Compound	Symmetry	Theory	Isotropic shear modulus μ (Hill approximation) [GPa]	E_Hill [GPa]	C11 [GPa]	C12 [GPa]	C13 [GPa]	C33 [GPa]
In3As2Sb	I-4m2	PET-OMAD-S (machine-learned potential)	21.82	56.83	82.54	23.11	38.70	65.63